RhNi2Mg3 [P4/mmm]
functional: MACE-MPA-0 (machine-learned potential)
cell volume V (6 atoms): 87.44 Å³

ordered Sn$_{0.25}$Si$_{0.25}$Ge$_{0.5}$ [P$\bar{4}$m2, No. 115]
functional: DFT-r2SCAN
unit cell volume: 99.11 Å³
number of atoms in the cell: 4

Ti$_4$GaC$_2$S [P$\bar{6}$m2, No. 187]
functional: HSEsol
unit cell volume (8 atoms): 100.7 Å³

Sn$_3$SeTe$_2$ [P$\bar{3}$m1, No. 164]
functional: MACE-MPA-0 (machine-learned potential)
unit cell volume: 185.4 Å³
number of atoms in the cell: 6

GeC [R-3m]
functional: GFN1-xTB (tight binding)
volume of the unit cell (hexagonal axes, Z = 6): 155.1 Å³

In2Ga2Al2P3N3 [Pmm2]
functional: DFT-PBEsol
unit cell volume (12 atoms): 199.1 Å³
volume per atom: 16.59 Å³

SrMg$_2$Te$_3$ [P$\bar{3}$m1, No. 164]
functional: DFT-r2SCAN
unit cell volume: 179.0 Å³
number of atoms in the cell: 6
volume per atom: 29.83 Å³

SnCdSe2 [P4mm]
functional: DFT (LDA)
volume of the conventional unit cell (Z = 1): 98.76 Å³